tetragonal Ba2Nb2O5N (space group P4/mmm)
functional: r2SCAN meta-GGA
average volume per atom: 13.8 Å^3/atom